r2SCAN+rVV10 predicts that F-43m SiC(100) on I-4 Cu2ZnGeTe4(001) has a shortest distance across the interface of 2.05 Å and an interfacial dipole energy of 1.04 eV.